Computed values

Compound & Theory & Cell volume V (hexagonal axes, Z = 3) [Å³] \\
\hline
delafossite AgScO$_{2}$ & DFT (r2SCAN) & 165.4 \\